First-principles data

AlTi2Ho in P-1, no. 2; r²SCAN (remark: 4f moments left out); net magnetic moment: 0.05 μB/formula unit
AlHTe in P21/c, no. 14; r²SCAN+rVV10; net magnetic moment: 0.00 μB/formula unit
cubic Laves phase Pt2La; r²SCAN; net magnetic moment: 0.00 μB/formula unit
ZrCoPtZn in F-43m; r²SCAN (remark: other calculations of this phase find no net moment); net magnetic moment: 1.04 μB/formula unit
PdMn in Pm-3m, no. 221; r²SCANh (remark: in its own antiferromagnetic order); net magnetic moment: 0.00 μB/formula unit
Y2ScGe2 in P4/mbm; r²SCAN; net magnetic moment: 0.54 μB/formula unit
inverse Heusler AlCoMn2 in F-43m, no. 216; PBEsol (remark: doubtful); net magnetic moment: 2.00 μB/formula unit
Zr4CN in Imma, no. 74; PBEsol (remark: the magnetic order is undecided); net magnetic moment: 0.28 μB/formula unit
NiP2O7 in C2, no. 5; r²SCAN+U; net magnetic moment: 0.00 μB/formula unit
ErOBr in P4/nmm, no. 129; r²SCAN+rVV10 (remark: 4f moments left out); net magnetic moment: 0.00 μB/formula unit
Sn4Ir3 in Pnma, no. 62; r²SCAN; net magnetic moment: 0.00 μB/formula unit
WTlSbO6 in Ima2, no. 46; r²SCAN; net magnetic moment: 0.00 μB/formula unit
CuPt4Ni4 in I4/mmm, no. 139; r²SCAN; net magnetic moment: 4.70 μB/formula unit
Zr2FeAl3 in Pmna; r²SCAN; net magnetic moment: 0.00 μB/formula unit
ScRuNOF6 in Aea2; optB86b-vdW; net magnetic moment: 0.00 μB/formula unit
NbNiP2 in Pnma; r²SCAN; net magnetic moment: 0.00 μB/formula unit
Cr3BO6 in Pnma, no. 62; r²SCAN+U; net magnetic moment: 0.00 μB/formula unit
CoFe5Ti7 in Cm, no. 8; PBEsol (remark: another spin order may be lower); net magnetic moment: 4.32 μB/formula unit
Ba2O3 in P4/mmm, no. 123; r²SCAN; net magnetic moment: 0.00 μB/formula unit
H4SeO3I2 in P1, no. 1; r²SCAN+D4; net magnetic moment: 0.00 μB/formula unit
Ag2Sr in P6/mmm, no. 191; r²SCAN; net magnetic moment: 0.00 μB/formula unit
Ga4HgAs4Se in R3m, no. 160; r²SCAN+rVV10; net magnetic moment: 0.00 μB/formula unit
KMnGaF6 in Imma; PBE+U; net magnetic moment: 0.00 μB/formula unit
molybdenum tribromide in P63/mcm, no. 193; r²SCAN+U; net magnetic moment: 0.00 μB/formula unit
calcium magnesium tungstate in R3, no. 146; LDA; net magnetic moment: 0.00 μB/formula unit
PtI3Br in Cc, no. 9; r²SCAN+rVV10; net magnetic moment: 0.00 μB/formula unit
Cu6CoPt in P4/mmm, no. 123; BLYP (remark: another spin order may be lower); net magnetic moment: 1.31 μB/formula unit
Tc2LaGe2 in I4/mmm, no. 139; r²SCAN; net magnetic moment: 2.39 μB/formula unit
SrNdGaGeO6 in P21; r²SCAN (remark: 4f moments left out); net magnetic moment: 0.00 μB/formula unit
MoPoTe in P63mc, no. 186; optB86b-vdW; net magnetic moment: 0.00 μB/formula unit
Pd3K2Se4S2 in C2/m, no. 12; r²SCAN; net magnetic moment: 0.00 μB/formula unit
VMgKF6 in Imma, no. 74; r²SCAN (remark: other calculations of this phase find no net moment); net magnetic moment: 2.00 μB/formula unit